RPA+ on r2SCAN's orbitals gives Fe migration by the interstitial mechanism in Si (diamond-cubic, charge +1, unpaired electrons: 3) (remark: The lowest form's or the saddle's largest moves, in the smaller cell and then in HSE06, add up to over 0.8 Å, so HSE06's value is less sure) an energy barrier for migration in three dimensions of 0.61 eV.